Calculated properties

Ca₅Sb₂Te₂ [#64] by r2SCAN+rVV10 → energy above the convex hull 33 meV atom⁻¹, energy of cohesion 3.92 eV atom⁻¹, D_calc 4.15 g/cm3, formation enthalpy with spin-orbit coupling -1.512 eV atom⁻¹
Li2ZnSiO4 [P21/c] by DFT (r2SCAN) → energy above the convex hull 6 meV atom⁻¹, energy of cohesion 5.07 eV atom⁻¹, D_calc 3.42 g/cm3
BaLa₂F₈ [#123] by DFT (r2SCAN) → energy above the convex hull 102 meV atom⁻¹, energy of cohesion 5.86 eV atom⁻¹, D_calc 4.51 g/cm3
Ba₂Ca₂OSe₂F₂ [#139] by DFT (r2SCAN) → energy above the convex hull 80 meV atom⁻¹, energy of cohesion 5.10 eV atom⁻¹, D_calc 4.69 g/cm3
TlCrS₂ [#11] by DFT (r2SCAN) → energy above the convex hull 8 meV atom⁻¹, energy of cohesion 3.71 eV atom⁻¹, D_calc 6.18 g/cm3, formation enthalpy with spin-orbit coupling -0.811 eV atom⁻¹
Cd₃O₂ [#9] by DFT (r2SCAN) → energy above the convex hull 89 meV atom⁻¹, energy of cohesion 2.69 eV atom⁻¹, D_calc 7.39 g/cm3
UIClF [#160] by r2SCAN+rVV10 → energy above the convex hull 10 meV atom⁻¹, energy of cohesion 4.95 eV atom⁻¹, D_calc 6.46 g/cm3, formation enthalpy with spin-orbit coupling -2.485 eV atom⁻¹
Ac₃MgAlS₇ [#173] by DFT (r2SCAN) → energy above the convex hull 0.0 meV atom⁻¹, energy of cohesion 5.24 eV atom⁻¹, D_calc 5.31 g/cm3, formation enthalpy with spin-orbit coupling -2.186 eV atom⁻¹
Na₃Np₃GeS₈ [#166] by DFT (r2SCAN) → energy above the convex hull 70 meV atom⁻¹, energy of cohesion 4.51 eV atom⁻¹, D_calc 5.03 g/cm3, formation enthalpy with spin-orbit coupling -1.572 eV atom⁻¹
Ba₂CaCo₂O₆ [#166] by r2SCAN+U → energy above the convex hull 82 meV atom⁻¹, D_calc 4.79 g/cm3
Mg₃FeAl₈Si₁₀O₃₆ [#5] by r2SCAN+U → energy above the convex hull 3 meV atom⁻¹, D_calc 2.55 g/cm3
CsBiGeCl6 [P312] by r2SCAN+rVV10 → energy above the convex hull 69 meV atom⁻¹, energy of cohesion 3.07 eV atom⁻¹, D_calc 3.27 g/cm3, formation enthalpy with spin-orbit coupling -1.323 eV atom⁻¹
Ca2V(HPO4)2(PO4)·H2O [C2/c] by r2SCAN+U → energy above the convex hull 6 meV atom⁻¹, D_calc 2.97 g/cm3
APP-II (NH₄PO₃) by r2SCAN+rVV10 → energy above the convex hull 0.0 meV atom⁻¹, energy of cohesion 4.25 eV atom⁻¹, D_calc 2.01 g/cm3; vs experiment: NH4PO3 (monoclinic): density = 2.21 g/cm³
BaCaGeO₄ [#11] by DFT (r2SCAN) → energy above the convex hull 64 meV atom⁻¹, energy of cohesion 5.47 eV atom⁻¹, D_calc 4.63 g/cm3
K₂SeCl₈ [#12] by r2SCAN+rVV10 → energy above the convex hull 61 meV atom⁻¹, energy of cohesion 2.46 eV atom⁻¹, D_calc 2.32 g/cm3
As₃SI₇ [#8] by r2SCAN+rVV10 → energy above the convex hull 35 meV atom⁻¹, energy of cohesion 2.20 eV atom⁻¹, D_calc 4.94 g/cm3, formation enthalpy with spin-orbit coupling -0.157 eV atom⁻¹
Mg6CoO8 [Fm-3m] by r2SCAN+U → energy above the convex hull 0.0 meV atom⁻¹, D_calc 3.81 g/cm3
ReSbOF₁₀ [#65] by r2SCAN+rVV10 → energy above the convex hull 0.0 meV atom⁻¹, energy of cohesion 4.09 eV atom⁻¹, D_calc 4.40 g/cm3, formation enthalpy with spin-orbit coupling -2.349 eV atom⁻¹
Al₂CrCl₈ [#29] by r2SCAN+U+rVV10 → energy above the convex hull 21 meV atom⁻¹, D_calc 2.30 g/cm3
LiInCl2 [Ima2] by r2SCAN+rVV10 → energy above the convex hull 34 meV atom⁻¹, energy of cohesion 3.26 eV atom⁻¹, D_calc 3.19 g/cm3
LiRuF5 [C2/c] by DFT (r2SCAN) → energy above the convex hull 22 meV atom⁻¹, energy of cohesion 4.08 eV atom⁻¹, D_calc 3.77 g/cm3
Ba₄BiSbO [#107] by r2SCAN+rVV10 → energy above the convex hull 0.0 meV atom⁻¹, energy of cohesion 4.22 eV atom⁻¹, D_calc 5.80 g/cm3, formation enthalpy with spin-orbit coupling -1.768 eV atom⁻¹
CaSiCl [R-3m] by r2SCAN+rVV10 → energy above the convex hull 56 meV atom⁻¹, energy of cohesion 4.35 eV atom⁻¹, D_calc 2.38 g/cm3